First-principles data

When NdCoSi3 in I4mm is calculated with PBEsol (remark: other calculations of this phase find no net moment), the net magnetic moment per formula unit is 3.25 μB.
When BaScCr2O8 in P-3m1, no. 164 is calculated with r2SCAN+U, the net magnetic moment per formula unit is 1.00 μB.
When gadolinium aluminate perovskite in Pnma, no. 62 is calculated with r²SCAN, the net magnetic moment per formula unit is 0.00 μB.
We ran r²SCAN on lanthanum nitride in R3m, no. 160 and found that its net magnetic moment per formula unit is 0.00 μB.
When RuAg7 in I4/mmm, no. 139 is calculated with PBEsol, the net magnetic moment per formula unit is 0.00 μB.
When BaCuSi2O6 in I41/acd is calculated with r²SCAN, the net magnetic moment per formula unit is 0.00 μB.
When CsMgAs in P4/nmm, no. 129 is calculated with r2SCAN+rVV10, the net magnetic moment per formula unit is 0.00 μB.
When LiSbSiO5 in Cc, no. 9 is calculated with r²SCAN, the net magnetic moment per formula unit is 0.00 μB.
When ThRhZn in Pnma, no. 62 is calculated with r²SCAN, the net magnetic moment per formula unit is 0.00 μB.
When BiTa7O19 in P-6c2 is calculated with r2SCANh, the net magnetic moment per formula unit is 0.00 μB.
We ran r²SCAN on Fe4Pd4B in I4/mmm and found that its net magnetic moment per formula unit is 12.96 μB.
We ran r2SCAN+U on Nb2VO6 in P42/mnm, no. 136 and found that its net magnetic moment per formula unit is 0.00 μB.